Computed values

We ran r2SCAN+U on Li$_4$Ni$_3$Sn$_3$Nb$_2$O$_{16}$ (Cm) and found that its bulk modulus K is 135 GPa.

We ran r²SCAN on La$_2$NiAg (P4/mmm) and found that its unscreened Drude plasma energy is 4.83 eV, its smallest principal Drude plasma energy ħω_p is 4.61 eV, its position of the lowest plasmon resonance is 11.03 eV, its plasmonic figure of merit −ε′/ε″ at 633 nm is 0.07, its percentage of solar radiation absorbed by an opaque slab is 43 % and its daylight transmission at 10 nm thickness is 27 %.

When electrons in fibrous red P (P-1) is calculated with r2SCAN with spin–orbit coupling, the Seebeck coefficient S at room temperature and doping concentration 1e+18 cm⁻³ is -618 μV K⁻¹, the Seebeck coefficient S at room temperature and doping concentration 1e+19 cm⁻³ is -420 μV K⁻¹, the Seebeck coefficient S at room temperature and doping concentration 1e+20 cm⁻³ is -230 μV K⁻¹ and the Seebeck coefficient S at room temperature and doping concentration 1e+21 cm⁻³ is -63 μV K⁻¹.

We ran r2SCAN+rVV10 on Bi$_2$CdS$_4$ (Fd-3m) and found that its ρ$_{calc}$ is 5.87 g/cm3, its energy above the lowest-energy combination of other phases is 41 meV per atom and its crystal binding energy relative to isolated atoms is 3.16 eV/atom.

We ran r²SCAN on CrNb3Se6 (P6322) and found that its principal component of the electric field gradient at the chromium site is -1.83 ×10²¹ V/m², its η of the EFG at Cr is 0.00, its size of the Cr NMR quadrupolar coupling C$_Q$ is 6.63 MHz, its highest Cr NQR frequency is 3.32 MHz, its principal component of the electric field gradient at the selenium site is 7.43 ×10²¹ V/m² and its η of the EFG at Se is 0.26.

We ran r2SCAN with HSE06 band edges on the point defect Ru$_{\mathrm{Ta}}$ in tritantalum pentanitride (Cmcm) (Wyckoff position 8f (0, 0.13, 0.56), chemical potentials set by the host's decomposition products) and found that its defect formation energy at the valence band maximum (q = +2) is 2.94 eV, its defect formation energy at the valence band maximum (q = +1) is 3.52 eV, its defect formation energy at the valence band maximum (q = 0) is 4.33 eV, its defect formation energy at the valence band maximum (q = -1) is 5.74 eV and its defect formation energy at the valence band maximum (q = -2) is 7.32 eV.

We ran r2SCAN+rVV10 on Pt2GeO6 (C2/m) and found that its hole density-of-states effective mass is 5.0 mₑ, its effective valence band density of states (300 K) is 2.8e+20 cm^-3 and its splitting of the top two valence bands is 0.61 eV.

We ran MS2 on Co$_2$TiGa (Fm-3m) and found that its spin moment per Co atom is 1.11 μB.